DFT results

CsCl-type RuSi in Pm-3m by PW91 => unit cell volume 25.49 Å³, number of atoms in the cell 2
Sr₂Bi₂O₂Te₃ in C2/m, #12 by HSE => volume of the conventional unit cell 514.0 Å³, number of atoms in the cell 18
PtSe₂ in P6₃/mmc, #194 by PBE+D3(BJ) => cell volume (Z = 2) 121.3 Å³
MgV₂O₂F₆ in P1, #1 by r2SCAN+U => unit cell volume (Z = 1) 148.9 Å³
CaCu₂AgZn₂ in P3̄m1, #164 by r²SCAN => unit cell volume 103.8 Å³, number of formula units Z 1
Li₂ThBr₆ in P3̄1m, #162 by HSE06+D3(BJ) => unit-cell volume 250.9 Å³, number of atoms in the cell 9, volume per atom 27.88 Å³
BaGa₂B₂S₇ in R32, #155 by TM => unit cell volume (hexagonal axes) 1002 Å³, number of atoms in the cell 36
Rb2TiCl4F2 in C2/m by r2SCAN+rVV10 => unit cell volume (Z = 2) 440.8 Å³, volume per atom 24.49 Å³
PbAl₂ZrO₆ in I4̄2m, #121 by SevenNet-l3i5 (machine-learned potential) => cell volume 211.9 Å³, number of atoms in the cell 20, volume per atom 10.59 Å³
half-Heusler ZrNiGe by r2SCAN+rVV10 => unit-cell volume 199.2 Å³, number of formula units Z 4, volume per atom 16.60 Å³
SiC in Pbam, #55 by HSEsol => unit cell volume 165.9 Å³, number of formula units Z 8
CuIn₃As₂S₂ in P4̄m2, #115 by HSE12s => cell volume V (8 atoms) 199.1 Å³
Al₂O₃ in R3̄m, #166 by r2SCAN+rVV10 => unit cell volume (hexagonal axes, 60 atoms) 604.2 Å³, volume per atom 10.07 Å³
Ti₃VCN₃ in P4mm, #99 by vdW-DF2 => unit cell volume (Z = 1) 80.40 Å³
Ge₃Si₃N₈ in Pm, #6 by GGA-PBEsol => unit cell volume 161.7 Å³, number of formula units Z 1, volume per atom 11.55 Å³
DyFe6Ni4Si2 in Immm by GGA-PBE => unit cell volume (26 atoms) 323.7 Å³
Tl₂GeS₄ in P1̄, #2 by r2SCAN+rVV10 => cell volume V 370.6 Å³, number of formula units Z 2
GeSi4C in P3m1 by r²SCAN => volume of the conventional unit cell 103.3 Å³, number of atoms in the cell 6
Y₁₅VO₁₆(O₂)₈ in Cm, #8 by r²SCAN => cell volume 1214 Å³, number of formula units Z 2
yavapaiite-type BaGeP₂O₈ by GGA-PBEsol => unit cell volume 311.7 Å³, number of formula units Z 2, volume per atom 12.99 Å³
Mo₃WS₄Se₄ in P1, #1 by rVV10 => conventional cell volume 239.1 Å³, number of formula units Z 1
ReO3-type WO₃ by GGA-PBE => cell volume (4 atoms) 56.36 Å³
BaSr3Mg2S4Br4 in Amm2 by HSE => volume of the unit cell 775.9 Å³, number of formula units Z 2, volume per atom 27.71 Å³
Ga₂STe₂ in Imm2, #44 by GGA-PBEsol => volume of the unit cell (Z = 2) 279.9 Å³, volume per atom 27.99 Å³
TlBi₁₁In₂₀O₄₈ in C2, #5 by r2SCANh => unit cell volume 2350 Å³, number of formula units Z 2, volume per atom 14.69 Å³
ZnS in P63/mmc by PET-OMAD-S (machine-learned potential) => conventional cell volume (Z = 2) 64.05 Å³, volume per atom 16.01 Å³
Pd₈In₂Te in P4/mmm, #123 by r²SCAN => cell volume 186.0 Å³, number of atoms in the cell 11
antifluorite Mg2Ge in Fm-3m by rSCAN => volume of the conventional unit cell (Z = 4) 257.5 Å³
Na₁₇CaMg₁₈RhBi₁₇ in Cm, #8 by r2SCAN+rVV10 => unit cell volume 3027 Å³, number of atoms in the cell 108
Ti₃MoCo₂Si₂Ge in Pm, #6 by SevenNet-0 (machine-learned potential) => volume of the unit cell (Z = 1) 125.7 Å³, volume per atom 13.97 Å³
Zr₂FeIr₂CoGa₂ in P4̄m2, #115 by MACE-MPA-0 (machine-learned potential) => unit cell volume (Z = 1) 121.8 Å³
ordered Si₀.₁₂₅Ge₀.₈₇₅ in P3m1, #156 by GGA-PBEsol => cell volume V (8 atoms) 180.3 Å³